Simulation summary

We ran r2SCAN on amorphous Al57Ta34Si9 oxide (remark: a learned potential made the glass) and found that its static dielectric constant ε0 is 9.485.

When CrO6Sr2Ta (I4/m) is calculated with r²SCAN+U, the effective hole mass parallel to the ab plane is 2.1 m0.

When interstitial C in amorphous Si4O5N2 (mean over sites) is calculated with HSE06 (remark: this method failed its lab check in oxides; a learned potential made the glass; HSE06 spreads holes too much in silica), the (-1/-2) defect level above the top of the valence band is 4.66 eV, the (-1/-2) defect level below the bottom of the conduction band is 0.80 eV, the (+2/0) defect level above the top of the valence band is 1.37 eV and the (+2/0) defect level below the bottom of the conduction band is 4.08 eV.

We ran r2SCAN on Bi2Hf2PdRu (I-42d) and found that its elastic tensor component C11 is 197 GPa, its elastic tensor component C12 is 95.3 GPa, its elastic tensor component C13 is 95.9 GPa, its elastic tensor component C33 is 201 GPa, its elastic tensor component C44 is 53.3 GPa and its elastic tensor component C66 is 51.6 GPa.

We ran LDA on cubic perovskite BaO3Zr and found that its bulk modulus B0 is 175 GPa.

We ran PBEsol on Li3NbO4 (I4/mmm) (+1.5% (110) biaxial strain, out-of-plane dimension fixed) (remark: doubtful) and found that its one-third of the trace of the high-frequency dielectric tensor is 4.896 and its static refractive index n(0) averaged over directions is 2.213.

We ran r2SCAN on GeRh4Zn5 (C2/m) and found that its plasma frequency is 4.69 eV, its square root of the mean-square Fermi velocity is 6.58 ×10⁵ m/s, its bulk resistivity × electron mean free path is 15.6 ×10⁻¹⁶ Ω m², its lowest plasma frequency ωp is 3.43 eV, its maximum plasma energy ħω_p is 5.68 eV and its resistivity–mean free path product along the best axis is 10.5 ×10⁻¹⁶ Ω m².

When BaO6Sr5 (C2/m) is calculated with HSE06 with independent particles, at long wavelengths, the static-limit birefringence Δn(0) at the HSE06 independent-particle level is 0.001 and the independent-particle refractive index n(λ → ∞) from the HSE06 band structure is 1.82.

When a neutral Mn vacancy in Mn2FeC6N6 (P-31m) (30-atom cell) is calculated with PBEsol, the average outward movement of the atoms coordinating the defect site is 0.333 Å and the largest displacement magnitude among host-lattice atoms is 0.445 Å.

We ran PET-OMat-S (machine-learned potential) on CoGe4Pd3Sr2 (P-4m2) and found that its lowest q = 0 optical phonon frequency ν_opt (minus sign if imaginary) is 61.59 1/cm.

We ran r2SCAN on C2CuGaNb4 (P-6m2) and found that its mean atoms-in-molecules (AIM) charge on Nb is 1.32 e, its mean atoms-in-molecules (AIM) charge on Cu is -0.85 e, its mean atoms-in-molecules (AIM) charge on Ga is -0.69 e and its mean atoms-in-molecules (AIM) charge on C is -1.88 e.

When FMnNbO3 (P21/m) is calculated with r²SCAN+U, the minimum Nb–O interatomic distance is 1.77 Å, the minimum Mn–O interatomic distance is 2.02 Å and the minimum Nb–F interatomic distance is 2.16 Å.

We ran r²SCAN+rVV10 on the delafossite PtCoO2(01-12)/body-centered cubic Nb(110) interface and found that its W_sep is 4.09 J m-2, its minimum distance across the interface d_min is 1.99 Å and its contact potential Vc is 0.35 eV.

We ran r2SCAN on GeLiO5Ta (P21/c) (temperature: 300 K) and found that its third- to second-order force ratio F3/F2 in percent at classical thermal displacements is 15, its four-phonon percentage of the total scattering rate of heat-carrying phonons is 7 and its coherence contribution to lattice thermal conductivity in percent is 9.

We ran HSE06 on S2Sc4Ta (Cmcm) and found that its density of states N(E) averaged over approximately EF ± 0.4 eV is 0.493 states/eV per atom.

When Ca4GaRh (C2/c) is calculated with r2SCAN, the elastic tensor component C11 is 69.9 GPa, the elastic tensor component C12 is 12.7 GPa, the elastic tensor component C13 is 14.7 GPa, the elastic tensor component C22 is 60.2 GPa, the elastic tensor component C23 is 20.2 GPa and the elastic tensor component C33 is 64.1 GPa.

We ran r²SCAN shifted to the HSE06 gap on KRaY(BO3)2 (R3m) and found that its long-wavelength refractive index is 1.73, its clamped-ion dielectric permittivity ε(∞) is 2.98, its 589 nm refractive index is 1.75, its Δn(λ → ∞) is 0.056, its optical birefringence at 589 nm is 0.059 and its Abbe value is 59.

When Li2SbSe4Sm (P2/m) is calculated with r2SCAN, the volume is 23.8 Å³ per atom.

We ran r2SCAN on Zr3ZnAl3Ge2 (P-62m) and found that its germanium electric field gradient (Vzz) is -5.75 ×10²¹ V/m², its Ge quadrupolar asymmetry parameter ηQ is 0.00, its Ge quadrupolar coupling magnitude is 27.3 MHz and its maximum germanium nuclear quadrupole resonance (NQR) frequency is 4.54 MHz.

We ran r²SCAN+D3(BJ) on AlGa2N4Sc (Pmm2) and found that its lowest q = 0 optical phonon frequency ν_opt (minus sign if imaginary) is 143.3 1/cm, its one-third of the trace of the high-frequency dielectric tensor is 5.494 and its static refractive index n(0) averaged over directions is 2.344.

We ran r²SCAN+rVV10 on PtSnS4 (P2/m) and found that its minimum Pt–S interatomic distance is 2.40 Å and its minimum Sn–S interatomic distance is 2.54 Å.

We ran r²SCANh on AgCuIn2Se2Te2 (C2) and found that its calculated smallest direct gap is 0.742 eV.

When a missing Si atom in Mg3P8Si6 (P4332) is calculated with r²SCAN with HSE06 band edges (remark: further charges may be stable), the (+2/+1) defect level above the top of the valence band is 0.39 eV, the (+2/+1) defect level below the bottom of the conduction band is 2.30 eV, the (+1/0) defect level above the top of the valence band is 0.81 eV, the (+1/0) defect level below the bottom of the conduction band is 1.87 eV, the (0/-2) defect level above the top of the valence band is 2.05 eV and the (0/-2) defect level below the bottom of the conduction band is 0.64 eV.

When Ge3Sc2Se3Te3 (R3m) (+3.6% (0001) biaxial strain) is calculated with HSE06, the density of states N(E) averaged over approximately EF ± 0.4 eV is 0.177 states/eV per atom.